{"compound": "AgCoRhF6", "space_group": "P42nm", "method": "PBE+U", "cell volume [Å³]": 249.3, "number of atoms in the cell": 18}
{"compound": "chalcopyrite CuGaS2", "method": "PBE+D3(BJ)", "cell volume [Å³]": 297.4, "number of atoms in the cell": 16}
{"compound": "MoNi3", "space_group": "P63/mmc", "method": "PET-OMat-S (machine-learned potential)", "cell volume [Å³]": 94.65, "number of atoms in the cell": 8, "volume per atom [Å³]": 11.83}
{"compound": "PdPtCuSn", "space_group": "F-43m", "method": "r2SCAN", "cell volume [Å³]": 248.2, "number of atoms in the cell": 16}
{"compound": "AlClBr2", "space_group": "P1", "method": "MACE-MPA-0+D3(BJ) (machine-learned potential)", "cell volume (8 atoms) [Å³]": 206.7}
{"compound": "La2Ag3Ga", "space_group": "Cm", "method": "r2SCAN+SOC", "cell volume [Å³]": 287.8, "number of formula units Z": 2}
{"compound": "TiTaCN", "space_group": "P3m1", "method": "PBEsol", "cell volume [Å³]": 42.04, "number of atoms in the cell": 4}
{"compound": "KLi2VO4", "space_group": "I-42m", "method": "r2SCAN", "cell volume [Å³]": 199.0, "number of formula units Z": 2}
{"compound": "LiCuZr2S4", "space_group": "P2/m", "method": "r2SCAN", "cell volume [Å³]": 136.9, "number of formula units Z": 1}
{"compound": "Be(OH)2", "space_group": "P212121", "method": "r2SCAN", "cell volume [Å³]": 145.4, "number of atoms in the cell": 20}
{"compound": "BaSr3Ga2", "space_group": "Pmc21", "method": "r2SCAN", "cell volume (12 atoms) [Å³]": 470.2}
{"compound": "imiterite (Ag2HgS2)", "method": "r2SCAN+rVV10", "cell volume (Z = 2) [Å³]": 202.4}